Computed values

ZrO(CN$_2$) (Imm2)
functional: DFT-HSE06
calculated smallest valence-to-conduction band separation at the same k-point: 4.09 eV

Li$_6$Mg$_4$O$_7$ (R-3m)
functional: DFT-HSE06
calculated smallest valence-to-conduction band separation at the same k-point: 6.69 eV